Computed values

CuScAs2O7 (C2)
functional: r²SCAN + spin-orbit coupling
remark: The undoped crystal's own electrons and holes change the coefficient by 10 μV/K or more up to 10¹⁹ per cm³ at 600 K and up to 10²⁰ at 900 K, and the second set's often at heavier doping and lower temperature too. Those values, of which some even have their sign reversed, hang on the gap, and on giving electrons and holes the same relaxation time. r2SCAN usually makes a gap too narrow. HSE06 gives these bands a gap of 2.11 eV; The holes are so heavy that they may hop rather than move in bands, which the calculation assumes
intrinsic Seebeck coefficient at 600 K with DOS scattering: -433 uV/K
intrinsic Seebeck coefficient at 900 K with DOS scattering: -286 uV/K

Tl2Ba4Cu2HgO10 (I4/mmm)
functional: DFT (r2SCAN)
AFM–PM transition temperature T<sub>N</sub>: 181 K
magnetic ordering temperature in the mean-field approximation: 375 K
paramagnetic Curie temperature θ<sub>p</sub>: -304 K
magnon bandwidth W: 534 meV
fastest spin-wave speed: 150 km s⁻¹

Na2NiInF7 (Pnma)
functional: hybrid DFT (HSE06)
clamped-ion dielectric permittivity ε(∞): 2.09
refraction index: 1.45
birefringence δ: 0.014
sub-gap reflectivity R: 0.033
electronic polarizability: 8.89 Å³ per formula unit

WMoTe<sub>4</sub> (Cmm2, No. 35)
functional: r²SCAN + spin-orbit coupling
remark: The undoped crystal's own electrons and holes change the coefficient by 10 μV/K or more up to 10¹⁹ per cm³ at 900 K, and the second set's often at heavier doping and lower temperature too. Those values hang on the gap, and on giving electrons and holes the same relaxation time. r2SCAN usually makes a gap too narrow. HSE06 gives these bands a gap of 1.07 eV
intrinsic electrical conductivity divided by the relaxation time at 600 K: 0.0024 ×10¹⁸ per Ω m s
intrinsic electrical conductivity divided by the relaxation time at 900 K: 0.070 ×10¹⁸ per Ω m s

BaGaGeH (P3m1, No. 156), for T = 600 K
functional: DFT (r2SCAN)
median velocity of the phonons responsible for heat conduction: 2.1 km s⁻¹

LaSiO<sub>2</sub>N (C2/c, No. 15)
functional: G0W0@r²SCAN
calculated G0W0 band gap: 6.54 eV

SrNb<sub>5</sub>O<sub>13</sub> (Pbcm, No. 57)
functional: DFT (r2SCAN)
n(Nb 4d) per atom summed over filled states: 2.5
centre of gravity of the occupied Nb 4d states with respect to the Fermi energy: -6.81 eV
n(O 2p) per atom summed over filled states: 4.9
centre of gravity of the occupied O 2p states with respect to the Fermi energy: -5.66 eV

MgInCr4Se8 (F-43m), at 300 K
functional: DFT (r2SCAN)
50% thermal conductivity accumulation frequency: 43 cm⁻¹
90% thermal conductivity accumulation frequency: 95 cm⁻¹